DFT results

* Al3Ir (P63/mmc): LDA unit cell volume 112.5 Å³, number of atoms in the cell 8, volume per atom 14.06 Å³
* Li4CaSb2 (R-3m): PBEsol conventional cell volume (hexagonal axes) 444.7 Å³, number of formula units Z 3, volume per atom 21.18 Å³
* NbSSe (P-6m2): LDA cell volume V (6 atoms) 118.4 Å³
* Zr2PdCu (P4/mmm): PET-OMAD-S (machine-learned potential) conventional cell volume 69.44 Å³, number of atoms in the cell 4, volume per atom 17.36 Å³